Computed values

| Formula | Space group | Functional | Result |
|---|---|---|---|
| Hf2TeSH2Br2 | #6 | rev-vdW-DF2 | cell volume (8 atoms) 155.8 Å³; volume per atom 19.48 Å³ |
| K3Ag6Nb2PS12 | #23 | MACE-MPA-0 (machine-learned potential) | cell volume 1205 Å³; number of formula units Z 2 |
| Pd5Sn intermetallic | #59 | HSE | cell volume (Z = 2) 186.9 Å³ |
| BaSrMgWO6 | #216 | BLYP | cell volume 549.0 Å³; number of formula units Z 4 |
| La3As2Se | #71 | r²SCAN | cell volume (12 atoms) 351.8 Å³ |
| yttrium iron carbide Y11Fe12C18 | #139 | r²SCAN | cell volume 1002 Å³; number of formula units Z 2 |
| Ti2VIr3 intermetallic | #123 | PET-OMAD-S (machine-learned potential) | cell volume 85.12 Å³; number of formula units Z 1 |
| rock salt calcium telluride | #225 | PET-OMAD-S (machine-learned potential) | cell volume 249.0 Å³; number of formula units Z 4 |